DFT results

Formula & Space group & Theory & Result \\
\hline
rhombohedral InAlPSb & R3m & PBE & cell volume (hexagonal axes) 338.6 Å³; number of formula units Z 3; volume per atom 28.21 Å³ \\
monoclinic Pb$_3$Sn$_3$S$_4$TeSe & Cm & PBEsol & volume of the conventional unit cell (48 atoms) 1261 Å³; volume per atom 26.26 Å³ \\
rhombohedral MgTl$_2$S$_4$ & R$\bar{3}$m & HSE06+D3(BJ) & unit-cell volume (hexagonal axes, Z = 3) 495.7 Å³; volume per atom 23.61 Å³ \\
trigonal ZrPI & P3m1 & PBE+D3(BJ) & volume of the conventional unit cell 78.93 Å³; number of formula units Z 1; volume per atom 26.31 Å³ \\
hexagonal LiMgCo$_{12}$P$_8$ & P$\bar{6}$m2 & PET-OMat-S (machine-learned potential) & cell volume V 248.2 Å³; number of formula units Z 1 \\
cubic SrMg$_4$Sc & F$\bar{4}$3m & HSE06 & volume of the conventional unit cell 649.0 Å³; number of formula units Z 4; volume per atom 27.04 Å³ \\
La3Zn2Ga & P4/mmm & HSE06 & cell volume (6 atoms) 162.1 Å³ \\
CuAu-type InGaAs$_2$ & - & LDA & unit cell volume (4 atoms) 98.88 Å³ \\
hexagonal lanthanum trihydroxide & - & r2SCAN+D4 & volume of the conventional unit cell (Z = 2) 141.0 Å³ \\
Ga2AlAs2Sb & P3m1 & r2SCAN+rVV10 & volume of the unit cell (6 atoms) 147.3 Å³; volume per atom 24.55 Å³ \\
trigonal Zr$_2$RuN$_3$ & P$\bar{3}$m1 & PBE & unit cell volume 67.33 Å³; number of atoms in the cell 6; volume per atom 11.22 Å³ \\
tetragonal Hf$_5$Zn$_2$Al & I4/mmm & PET-MAD-S 1.6 (machine-learned potential) & volume of the conventional unit cell (16 atoms) 302.9 Å³ \\
Ni3Sn2Bi & Cmcm & PET-OMat-S (machine-learned potential) & cell volume (24 atoms) 434.0 Å³; volume per atom 18.08 Å³ \\
tetragonal tribarium silicate (Ba$_3$SiO$_5$) & I4/mcm & PBE & unit cell volume (Z = 4) 614.2 Å³ \\
tetragonal LuInSn$_2$ & P4/nmm & PBEsol & volume of the unit cell (8 atoms) 191.1 Å³; volume per atom 23.89 Å³ \\
trigonal TaWMo & P3m1 & MACE-MPA-0 (machine-learned potential) & volume of the unit cell (Z = 1) 49.70 Å³ \\
triclinic Rb$_2$Sb$_2$STe$_3$ & P1 & AM05 & unit-cell volume 330.4 Å³; number of formula units Z 1 \\
monoclinic Zr$_2$Nb$_2$Fe$_4$AsP$_3$ & Pm & r2SCAN & unit cell volume 161.8 Å³; number of atoms in the cell 12 \\
monoclinic Ti$_4$SiO & P2/m & LDA & unit cell volume (6 atoms) 80.69 Å³ \\
rhombohedral FeRu$_2$In & R$\bar{3}$m & r2SCAN & cell volume (hexagonal axes) 177.4 Å³; number of atoms in the cell 12 \\
trigonal Nb$_2$Ta$_2$S$_3$Te$_3$Se$_2$ & P3m1 & rVV10 & conventional cell volume 284.3 Å³; number of formula units Z 1 \\
NaSi3BO8 & P-1 & r2SCAN & unit cell volume (Z = 2) 294.1 Å³ \\
hexagonal CuTaS$_2$ & P6$_3$/mmc & r2SCAN & volume of the unit cell 122.8 Å³; number of formula units Z 2 \\
rhombohedral GeSiO$_3$ & R$\bar{3}$ & HSE06+D3 & volume of the conventional unit cell (hexagonal axes) 358.5 Å³; number of formula units Z 6 \\